DFT results

crystal	space group	case	theory	remark	result
cubic LaAlO3 (110) on rhombohedral CsICl2 (01-12)	-	-	r²SCAN+rVV10	-	interfacial work of separation 0.517 J m-2; shortest interfacial contact distance 2.06 angstrom; interfacial dipole shift 0.254 eV
Ti2CaSrO6	No. 26	-	r²SCAN	-	energy above the convex hull 13 meV per atom; crystal binding energy relative to isolated atoms 6.47 eV per atom; D_calc 4.57 g/cm^3
ordered Mg0.75Cd0.25Se	No. 215	conduction electrons	HSE06 + spin-orbit coupling	-	maximum power factor divided by relaxation time at 300 K 1.8 ×10¹⁰ W/(m K² s); maximum power factor divided by relaxation time at 600 K 4.9 ×10¹⁰ W/(m K² s); maximum power factor divided by relaxation time at 900 K 8.7 ×10¹⁰ W/(m K² s)
defect chalcopyrite Ga2ZnS4	-	Zn monovacancy, in the growth environment that most promotes this defect	r²SCAN with HSE06 band edges	further charges may be stable	defect formation energy of the +4 charge state for E_F at the valence band edge 0.68 eV; defect formation energy of the +2 charge state for E_F at the valence band edge 1.10 eV; defect formation energy of the -1 charge state for E_F at the valence band edge 3.06 eV; defect formation energy of the -2 charge state for E_F at the valence band edge 4.49 eV
Au3Ca4As	No. 139	-	r²SCAN	-	color coordinate L* 82; a* -3; b* 4; colour coordinate C* (CIELAB) 5
BiGaMg6	No. 38	-	r²SCAN	-	color coordinate L* 91; a* 0.00; b* -1; colour coordinate C* (CIELAB) 1
SnMgCa	No. 62	-	r²SCAN	-	shear modulus 34.2 GPa; Young's modulus 81.6 GPa; transverse contraction ratio 0.19; D_calc 3.76 g/cm^3; bulk modulus 44.1 GPa; universal anisotropic index 0.11
Au4PdMg	No. 12	-	r²SCAN	-	stiffness matrix element C46 -12.7 GPa
TaCaBaN3	No. 63	-	r²SCAN	has imaginary modes	softest phonon mode frequency (negative if unstable) -77 cm-1; max. phonon frequency 834 cm-1; highest zone-centre LO frequency 832 cm-1
melt-quenched amorphous Al-Li-Si-O (cation ratio Al:Li:Si = 48:35:17)	-	-	r²SCAN+rVV10	a learned potential made the glass	material density 2.60 g/cm^3
Al6GaHf2	No. 12	-	r²SCAN	-	N(E_F) with SOC 0.29 per eV per atom
Ca2GaSnN	P21/m	-	r²SCAN	-	color coordinate L* 68; a* 0.00; b* -3; colour coordinate C* (CIELAB) 3
Ni12SiB5	No. 71	-	r²SCAN	-	ΔE_f -0.3 eV per atom
KSeO3F	P-3m1	-	r²SCAN	-	principal EFG component V_zz at the Se site 20.2 ×10²¹ V/m²; asymmetry parameter η of the Se EFG tensor 0.00; principal EFG component V_zz at the O site 18.1 ×10²¹ V/m²; asymmetry parameter η of the O EFG tensor 0.23; magnitude of e²qQ/h at the O site 11.2 MHz; O NQR frequency ν_NQR (highest line) 3.32 MHz
NaBrO3	No. 198	-	r²SCAN	signs depend on the cell's orientation	lattice-mediated part of the Pockels coefficient r41 -0.93 pm/V
RhSr3O6	No. 12	-	r²SCAN	-	mean combined spin moment of each Rh atom and the polarization it induces 3 μ_B
Co2NiSrF8	No. 10	-	r²SCAN+U	-	bulk modulus B_0 64 GPa
NiCo4	No. 71	-	vdW-DF-cx	-	DOS near E_F (about ±0.2 eV) 1.159 states/eV per atom; spin polarization near the Fermi level -73.93 %; maximum local spin moment 1.649 μ_B
Hf4S5Se3	Pm	-	rVV10	-	mean bond length between the Hf site and its 6 nearest neighbours 2.620 angstrom
VKCl3	No. 194	-	PBEsol+DMFT	not the ground state	max. long-lived d moment (PM state) 2.946 μ_B; largest instantaneous d-shell magnetic moment 3.024 μ_B
Ir4Mg2SrSi4	No. 121	-3% uniaxial strain parallel to [100]	vdW-DF-cx	-	calculated E_g 0.0 eV
WO3	P212121	holes	r²SCAN + spin-orbit coupling	-	S at carrier concentration 1e+18 cm⁻³ and T = 900 K 851 μV/K; S at carrier concentration 1e+19 cm⁻³ and T = 900 K 653 μV/K; S at carrier concentration 1e+20 cm⁻³ and T = 900 K 455 μV/K; S at carrier concentration 1e+21 cm⁻³ and T = 900 K 260 μV/K
melt-quenched amorphous tin-germanium-silicon-tellurium (12 at.% Sn, 29 at.% Ge, 9 at.% Si and 50 at.% Te)	-	-	r²SCAN+rVV10	a learned potential made the glass	average BEC of Ge 1.81 e; average BEC of Si 1.39 e; average BEC of Sn 3.30 e; average BEC of Te -2.15 e
V2AlTlO8	No. 12	-	r²SCAN	-	bulk modulus B_0 94 GPa